DFT results

r2SCAN predicts that Sc6RhP2 (P-62m) has a unit cell volume (Z = 1) of 173.2 Å³. r2SCAN+rVV10 predicts that monoclinic Ge2Te3 (C2/m, #12) has a unit cell volume (Z = 4) of 705.8 Å³. MACE-MPA-0 (machine-learned potential) predicts that Sc5PtSb3 (P63/mcm) has a unit cell volume (Z = 2) of 391.5 Å³. r2SCAN gives trigonal HfTi2Ta3 (P3m1, #156) a unit cell volume of 111.8 Å³, a number of atoms in the cell of 6 and a volume per atom of 18.63 Å³. MACE-MPA-0 (machine-learned potential) gives tetragonal YInN2 (P4/mmm, #123) a unit cell volume of 56.01 Å³ and a number of atoms in the cell of 4. HSE06 gives C40 tantalum disilicide a unit cell volume (Z = 3) of 129.5 Å³. mBEEF gives CdRh2Zn (Fm-3m) a unit cell volume (16 atoms) of 237.0 Å³ and a volume per atom of 14.81 Å³. r2SCAN+D3(BJ) gives trigonal Ni3Nb2S8 (P-3m1, #164) (remark: not the ground state) a unit cell volume (Z = 1) of 258.5 Å³. PBEsol predicts that tetragonal Ti2FePdSb2 (I-42d, #122) has a unit cell volume of 428.0 Å³, a number of atoms in the cell of 24 and a volume per atom of 17.83 Å³. PBEsol gives rhombohedral Sn3Zn2SeTe4 (R3m, #160) a unit cell volume (hexagonal axes, 30 atoms) of 796.2 Å³. WC gives ZrNiGeSi (Pmn21) a unit cell volume (Z = 2) of 119.5 Å³ and a volume per atom of 14.93 Å³. PBE predicts that monoclinic La2Lu4O9 (C2/m, #12) has a unit cell volume of 430.8 Å³ and a number of atoms in the cell of 30. PBE+D3(BJ) gives WMoSe3Te (P3m1) a unit cell volume (6 atoms) of 124.9 Å³ and a volume per atom of 20.82 Å³. MACE-MPA-0 (machine-learned potential) predicts that cubic BaLu2O4 (Fd-3m, #227) has a unit cell volume of 941.7 Å³ and a number of formula units Z of 8. r2SCAN predicts that monoclinic Nb3Mn8Al (Cm, #8) has a unit cell volume (24 atoms) of 342.7 Å³. r2SCAN+D4 gives orthorhombic barium zinc fluoride (BaZnF4) (Cmc2_1, #36) a unit cell volume (24 atoms) of 352.3 Å³. PBE gives simple cubic arsenic a unit cell volume of 20.36 Å³ and a number of atoms in the cell of 1. PBE gives Na2PtC2 (P-3m1) a unit cell volume of 94.00 Å³ and a number of formula units Z of 1. PBE predicts that rutile tungsten dioxide (P4_2/mnm, #136) has a unit cell volume of 67.43 Å³, a number of formula units Z of 2 and a volume per atom of 11.24 Å³. r2SCAN predicts that orthorhombic NaInSn2 (P2_12_12_1, #19) has a unit cell volume (16 atoms) of 480.2 Å³ and a volume per atom of 30.01 Å³. r2SCAN gives rhombohedral Au3NbSe3Te (R3m, #160) a unit cell volume (hexagonal axes) of 683.1 Å³ and a number of formula units Z of 3. r2SCAN predicts that rhombohedral Cs2Ca2TeO6 (R-3, #148) has a unit cell volume (hexagonal axes) of 620.1 Å³ and a number of atoms in the cell of 33. r2SCAN predicts that CsCuO (Pnma) has a unit cell volume (Z = 4) of 305.6 Å³. HSE06 predicts that monoclinic HfTaNb7 (Cm, #8) has a unit cell volume (18 atoms) of 330.1 Å³.